formula	symmetry	method	N K-edge XANES first-peak cross section (BSE) [Mb]
rhombohedral MgSc3NOF12	R3m	the Bethe-Salpeter equation for an X-ray absorption spectrum (on r2SCAN's bands)	17.63